Calculations on O1 Sb1 Se2 Y1 (P4/nmm) with r²SCAN+rVV10 yield an energy above hull of 26 meV/atom, a cohesive energy of 4.93 eV/atom, a states at Fermi level of 0.01 per eV per atom, an unenhanced Sommerfeld coefficient of 0.10 mJ/(mol K²), a density of 5.72 g/cm³ and a formation energy with spin-orbit coupling of -1.850 eV/atom.

With r2SCAN, we obtain for Co8 Mg3 Y1 (R3m) an energy above hull of 28 meV/atom, a cohesive energy of 3.95 eV/atom, a states at Fermi level of 0.78 per eV per atom, an unenhanced Sommerfeld coefficient of 22.2 mJ/(mol K²) and a density of 6.30 g/cm³.

Calculations on MgRh2Ir (Imm2) with r2SCAN yield an energy above hull of 7 meV/atom, a cohesive energy of 5.20 eV/atom, a states at Fermi level of 0.56 per eV per atom, an unenhanced Sommerfeld coefficient of 5.28 mJ/(mol K²), a density of 12.34 g/cm³ and a formation energy with spin-orbit coupling of -0.271 eV/atom.

Calculations on Ag1 Ir1 Mg5 (P4/mmm) with r2SCAN yield an energy above hull of 63 meV/atom, a cohesive energy of 2.86 eV/atom, a states at Fermi level of 0.34 per eV per atom, an unenhanced Sommerfeld coefficient of 5.53 mJ/(mol K²), a density of 5.11 g/cm³ and a formation energy with spin-orbit coupling of -0.199 eV/atom.

Calculations on LaNiPt3B (P6/mmm) with r2SCAN yield an energy above hull of 65 meV/atom, a cohesive energy of 6.07 eV/atom, a states at Fermi level of 0.37 per eV per atom, an unenhanced Sommerfeld coefficient of 5.22 mJ/(mol K²), a density of 13.87 g/cm³ and a formation energy with spin-orbit coupling of -0.746 eV/atom.

Calculations on HfZr3Bi2P2 (P3m1) with r2SCAN yield an energy above hull of 0.0 meV/atom, a cohesive energy of 5.42 eV/atom, a states at Fermi level of 0.25 per eV per atom, an unenhanced Sommerfeld coefficient of 4.80 mJ/(mol K²), a density of 8.87 g/cm³ and a formation energy with spin-orbit coupling of -1.060 eV/atom.

Calculations on Ag2 Sr1 Y2 (P4/mbm) with r2SCAN yield an energy above hull of 134 meV/atom, a cohesive energy of 3.28 eV/atom, a states at Fermi level of 1.04 per eV per atom, an unenhanced Sommerfeld coefficient of 12.20 mJ/(mol K²) and a density of 5.62 g/cm³.

Calculations on Co1 Ni3 (Cmmm) with r2SCAN yield an energy above hull of 19 meV/atom, a cohesive energy of 4.67 eV/atom, a states at Fermi level of 0.98 per eV per atom, an unenhanced Sommerfeld coefficient of 9.24 mJ/(mol K²) and a density of 9.22 g/cm³.

With r²SCAN+rVV10, we obtain for Ba1 Ce4 S8 (C2/m) an energy above hull of 141 meV/atom, a cohesive energy of 5.56 eV/atom, a states at Fermi level of 1.58 per eV per atom, an unenhanced Sommerfeld coefficient of 48.4 mJ/(mol K²) and a density of 3.69 g/cm³.

With r2SCAN, we obtain for Au2 Sr5 (C2/c) an energy above hull of 0.0 meV/atom, a cohesive energy of 2.77 eV/atom, a states at Fermi level of 0.82 per eV per atom, an unenhanced Sommerfeld coefficient of 13.51 mJ/(mol K²), a density of 5.03 g/cm³ and a formation energy with spin-orbit coupling of -0.519 eV/atom.

With r2SCAN, we obtain for Mn (C2/m) an energy above hull of 8 meV/atom, a cohesive energy of 3.22 eV/atom, a states at Fermi level of 0.65 per eV per atom, an unenhanced Sommerfeld coefficient of 1.53 mJ/(mol K²) and a density of 6.21 g/cm³. Experimentally, Mn (I-43m) has a cohesive energy of 2.94 eV per atom (sublimation energy) and a density of 7.4 g/cm³ (293 K). Experimentally, Mn (phase not stated) has a Sommerfeld coefficient of 13.8 mJ/(mol K²) (2 to 4 K).

With r2SCAN, we obtain for Ag3 Ga1 Mg2 (P2/m) an energy above hull of 23 meV/atom, a cohesive energy of 2.61 eV/atom, a states at Fermi level of 0.26 per eV per atom, an unenhanced Sommerfeld coefficient of 3.66 mJ/(mol K²) and a density of 7.00 g/cm³.